DFT results

| crystal | symmetry | method | lightness (L*) | CIELAB red-green coordinate a* | CIELAB b* (+ yellow, − blue) | chroma C* |
|---|---|---|---|---|---|---|
| Al$_2$Pd$_7$Zr | I4/mmm | DFT-r2SCAN | 83 | -3 | 3 | 4 |